Calculated properties

r2SCAN predicts that Ir2Si2Tb [I4/mmm, #139] has an a-axis resistivity at 300 K of 26 micro-ohm cm and a c-axis resistivity at 300 K of 12 micro-ohm cm.